Compound & Space group & Theory & Remark & Result \\
\hline
HfNb₃S₈ & P2/m, #10 & r2SCAN meta-GGA & - & ω_p,mid/ω_p,max (principal values) 0.41; total solar absorptance of a smooth, flat surface 59 %; −ε′/ε″ (1064 nm) 0.00; power reflection coefficient at 1064 nm 49 %; polarization contrast in reflectance at 1064 nm 37 points \\
Sc₃Al₁₇N₁₇ & P3m1, #156 & r2SCAN meta-GGA & - & ω_p,mid/ω_p,max (principal values) 1; total solar absorptance of a smooth, flat surface 75 %; visible light transmission (VLT) at 200 nm film thickness 7 %; −ε′/ε″ (555 nm) 0.00; power reflection coefficient at 555 nm 16 %; polarization contrast in reflectance at 555 nm 9 points \\
Rh₁₃Al₂ & P-1, #2 & r2SCAN meta-GGA & - & ω_p,mid/ω_p,max (principal values) 0.76; total solar absorptance of a smooth, flat surface 20 %; visible light transmission (VLT) at 10 nm film thickness 13 %; −ε′/ε″ (633 nm) 1.02; power reflection coefficient at 633 nm 79 %; polarization contrast in reflectance at 633 nm 3 points \\
Zr₁₀Sn₃Bi₃ & P-62m, #189 & r2SCAN+rVV10 & - & ω_p,mid/ω_p,max (principal values) 0.36; total solar absorptance of a smooth, flat surface 48 %; visible light transmission (VLT) at 10 nm film thickness 25 %; −ε′/ε″ (1550 nm) 0.03; power reflection coefficient at 1550 nm 64 %; polarization contrast in reflectance at 1550 nm 17 points \\
Ba2VMoO6 & Fm-3m & r2SCAN meta-GGA & only rough, in a semimetal & ω_p,mid/ω_p,max (principal values) 1 \\